We ran r²SCAN on Rb2SrNpO4 (P2/m, no. 10) and found that its magnetisation μ_0M is 0.23 T.